Simulation summary

According to r2SCAN with HSE06 band edges, Se on N's site in wurtzite GaN (P63mc) (remark: further charges may be stable) has an E(0/+1) - E_VBM of 3.17 eV and an E_CBM - E(0/+1) of 0.03 eV.